Calculated properties

Calculations on amorphous In92Hf8 oxide with r²SCAN+rVV10 (remark: a learned potential made the glass; this method failed its lab check; its conductivities tend to be low) yield a κAF(300 K) of 0.813 W m⁻¹ K⁻¹ and a thermal diffusivity coefficient at 300 K of 0.326 mm²/s.
Calculations on the Ga0.625In0.375Sb–Al0.5In0.5As heterointerface (substrate: In0.9Ga0.1As(001)) with HSE06 + SOC yield a ΔEc (Al0.5In0.5As relative to Ga0.625In0.375Sb) of -0.200 eV, a ΔEv (Ga0.625In0.375Sb relative to Al0.5In0.5As) of 0.958 eV, a theoretical energy gap of Ga0.625In0.375Sb of 0.362 eV and a theoretical energy gap of Al0.5In0.5As of 1.12 eV.
With DFT-r2SCAN, we obtain for Mg4Rh7As6 (Im-3m) a reaction energy for release of solid Mg of 1.21 eV per Mg atom and a mass fraction released as Mg in the first step of 7.7 %.
With HSE06 + SOC, we obtain for holes in MgAl4O7 (C2/c) a thermopower S with 1e+18 carriers/cm³ at 600 K of 780 μV/K, a thermopower S with 1e+19 carriers/cm³ at 600 K of 582 μV/K, a thermopower S with 1e+20 carriers/cm³ at 600 K of 385 μV/K and a thermopower S with 1e+21 carriers/cm³ at 600 K of 203 μV/K.
Calculations on BaBPO5 (P3221) with DFT-r2SCAN yield a constant-volume specific heat capacity at 298 K of 0.472 J/g·K.
Calculations on palladium diphosphide (C2/c) (T/K = 300) with DFT-r2SCAN yield a phononic part of the thermal conductivity of 41 W m⁻¹ K⁻¹, a κ_lat without phonon-isotope scattering of 44 W m⁻¹ K⁻¹, a κL at 100 nm grain size of 16 W m⁻¹ K⁻¹, a lattice contribution to the thermal diffusivity of 20 mm²/s, a volumetric specific heat at constant volume of 2.07 MJ/(m³ K) and a heat-capacity-weighted mean anharmonic linewidth relative to frequency (%) of 0.33.
Calculations on CaZnOSe (P63mc) with DFT-HSE06 yield a lowest optical phonon frequency at Γ (imaginary shown as negative) of 53.52 cm-1.
With DFT-r2SCAN, we obtain for Pb3TiO5 (Pmmn) an E_form of -1.96 eV per atom.
Calculations on CuSbI (R-3m) with optB88-vdW yield an E_form of -0.07 eV per atom.
Calculations on Sc2CoCu2 (I4/mmm) with DFT-r2SCAN yield an unscreened free-carrier plasma energy ħω_p of 3.93 eV, an unscreened plasma energy (minimum over polarisation directions) of 3.14 eV, an energy of the lowest-lying plasmon of 13.40 eV, a fraction of incident sunlight absorbed by an opaque specimen of 48 %, a VLT (10 nm film) of 32 % and a width of the hyperbolic frequency range of 0.00 eV.
Calculations on the neutral point defect Sr_In in SrMgIn2Al (I-4m2) (25-atom supercell) with DFT (LDA) yield a DOS near EF (about ±0.4 eV) of 0.369 states/eV per atom.
With r²SCAN+U, we obtain for CrWF6 (R-3) a B/G of 1.28, a longitudinal wave speed cL of 3.44 km/s, a speed of sound (transverse waves) of 2.12 km/s, an average sound velocity of 2.34 km/s, a θ_Debye of 297 K and a κ_min of 0.78 W m⁻¹ K⁻¹.